First-principles data

We ran r²SCAN+U on NiTi2O5 (Cmcm) and found that its cell volume V (Z = 4) is 362.9 Å³ and its volume per atom is 11.34 Å³.

When tetragonal Ruddlesden–Popper La-4310 is calculated with DFT-r2SCAN, the cell volume V is 409.7 Å³ and the number of formula units Z is 2.